Computed values

| compound | symmetry | method | energy of mixing from MgCd4Te5 and MgCd4S5 in the Imm2 structure [meV/atom] |
|---|---|---|---|
| MgCd4Te3S2 | Cm | BEEF-vdW | 35.61 |